Computed values

Q: What does r²SCAN give for Ca5Cu4 (P21/c)?
A: The unit cell volume (Z = 2) is 455.8 Å³ and the volume per atom is 25.32 Å³.

Q: What does r2SCAN+rVV10 give for Na2LiGa3I12 (I-4)?
A: The conventional cell volume is 1505 Å³, the number of atoms in the cell is 36 and the volume per atom is 41.80 Å³.

Task: estimate the revPBE result for SrAg2Si2 (I4/mmm).
Answer: unit cell volume 210.7 Å³, number of formula units Z 2 and volume per atom 21.07 Å³

Q: What does PET-OMAD-S+D3(BJ) (machine-learned potential) give for NaAgO (I4/mmm)?
A: The cell volume V is 389.3 Å³, the number of atoms in the cell is 24 and the volume per atom is 16.22 Å³.

Task: estimate the GGA-PBE result for ZnCdS2 (P-4m2).
Answer: cell volume V 91.91 Å³ and number of formula units Z 1

Task: estimate the GGA-PBE result for wurtzite GaN (P63mc).
Answer: conventional cell volume 48.63 Å³, number of formula units Z 2 and volume per atom 12.16 Å³

Task: estimate the r²SCAN result for In2Ga2Ge (P4/mbm).
Answer: conventional cell volume (10 atoms) 224.2 Å³

Q: What does rVV10+U give for ZrNBr (P4/nmm)?
A: The cell volume is 118.4 Å³ and the number of atoms in the cell is 6.

Task: estimate the MACE-MPA-0+D3(BJ) (machine-learned potential) result for In4PAsSb2 (R3m).
Answer: unit cell volume (hexagonal axes, 24 atoms) 739.6 Å³ and volume per atom 30.82 Å³

Task: estimate the GGA-PBEsol result for InAlZnO4 (R3m).
Answer: conventional cell volume (hexagonal axes, 21 atoms) 236.0 Å³ and volume per atom 11.24 Å³

Task: estimate the r2SCAN+rVV10 result for GaGe14VO32 (Cm).
Answer: unit-cell volume 895.7 Å³, number of atoms in the cell 96 and volume per atom 9.330 Å³

Q: What does PET-OMat-S (machine-learned potential) give for MoCo4Pt (F-43m)?
A: The conventional cell volume (24 atoms) is 291.3 Å³.

Q: What does SevenNet-l3i5+D3(BJ) (machine-learned potential) give for SiZr2GeO8 (Pmm2)?
A: The unit-cell volume is 126.4 Å³ and the number of formula units Z is 1.

Task: estimate the r²SCAN result for Ta2ZnGa2Al3 (P-4m2).
Answer: unit cell volume 123.4 Å³, number of formula units Z 1 and volume per atom 15.42 Å³

Task: estimate the r²SCAN result for CdSbAs (P3m1).
Answer: unit cell volume 74.91 Å³ and number of atoms in the cell 3

Q: What does r²SCAN give for MgVAsO6 (Cm)?
A: The cell volume V is 219.6 Å³ and the number of atoms in the cell is 18.